DFT results

When an Y2ZnAl(110) slab (P4/mmm) (7.5 Å film) is calculated with N12, the density of states within about 0.2 eV of the Fermi level is 0.837 states/eV per atom.
We ran GGA-PBEsol on the (10-10) surface of MgLaAg2 (P63/mmc) (12.5 Å film) and found that its density of states within about 0.2 eV of the Fermi level is 0.900 states/eV per atom.
When W3Mn (Fm-3m) is calculated with revTPSS, the density of states within about 0.2 eV of the Fermi level is 0.890 states/eV per atom, the spin polarisation near the Fermi level is 48.20 % and the largest spin moment on one atom is 1.653 μB.
We ran HSE on Mo3Cu (P2/m) and found that its density of states within about 0.2 eV of the Fermi level is 0.510 states/eV per atom and its mean Fermi velocity is 4.791 10⁵ m/s.